Simulation summary

[r2SCAN+rVV10] Ag2CdCl6 in P21/c: principal EFG component V_zz at the Ag site = -7.88 ×10²¹ V/m², silver electric field gradient (EFG) asymmetry parameter = 0.08, principal EFG component V_zz at the Cd site = 11.1 ×10²¹ V/m², cadmium electric field gradient (EFG) asymmetry parameter = 0.25
[r2SCAN shifted to the HSE06 gap] BaHg2(BO3)2 in P-1: n(589 nm) at 51° from c = 1.79, 589 nm refractive index along an indicatrix axis inclined at 27° to a = 1.92, refractive index at 589 nm for light polarized at 26° to b = 2.14
[r2SCAN+U+rVV10] Fr2MoBr6 in Fm-3m: closest Mo–Br contact distance = 2.56 Å, closest Fr–Br contact distance = 3.82 Å
[r²SCAN] Ta4NiGa in P4/mcc: ρλ figure of merit along the worst transport axis = 31.9 ×10⁻¹⁶ Ω m²
[r²SCAN] Ba2Pt2GaSn3 in Cm: ΔE_f = -0.8 eV/atom
[r²SCAN] Sc4Mo2Si3C3 in C2/c: principal EFG component V_zz at the Mo site = 1.99 ×10²¹ V/m², molybdenum electric field gradient (EFG) asymmetry parameter = 0.33, Mo quadrupolar coupling constant C_Q (absolute value) = 1.06 MHz, highest pure quadrupole resonance frequency of molybdenum = 0.312 MHz
[r2SCAN with HSE06 band edges] BaHfF6 in Cmme, Al on Hf's site (remark: further charges may be stable): zero-phonon line energy E_ZPL for capture of an electron by the defect with charge 0 = 6.17 eV, lattice reorganization energy λ (e⁻ capture, initial q = 0) = 2.95 eV, ⟨ħω⟩ (e⁻ capture, initial q = 0) = 26 meV, lower bound on the electron–phonon coupling strength (Huang–Rhys S) for electron capture at defect charge 0 = 111.8, classical ΔE_b for nonradiative electron capture at charge 0 = 0.88 eV, peak photon energy emitted if electron capture by the 0 charge state is radiative = 3.23 eV
[PET-OMat-S (machine-learned potential)] PuRuB4 in Cmmm, +3% uniaxial strain along [010], other dimensions held (remark: not the ground state): strain energy = 12.51 meV atom⁻¹, σ_uniaxial (tensile > 0) = 12.74 GPa
[r²SCAN] CaCu10In in Pmmm: volume = 14 Å^3/atom
[r²SCAN] Sr2Rh4Sn3Bi in P-4m2: R(450 nm) = 44 %, R(550 nm) = 51 %, R(633 nm) = 57 %, R(650 nm) = 59 %
[r²SCAN] CuRh3 in P4/mmm, on the lattice of IrRh3: mean nearest-neighbor separation = 2.693 Å, mean bond length between the Cu site and its 12 nearest neighbours = 2.696 Å
[r2SCAN+rVV10] Gd2H2I3Cl in P3m1: principal EFG component V_zz at the Cl site = -0.63 ×10²¹ V/m², chlorine electric field gradient (EFG) asymmetry parameter = 0.01, Cl quadrupolar coupling constant C_Q (absolute value) = 1.25 MHz, highest pure quadrupole resonance frequency of chlorine = 0.624 MHz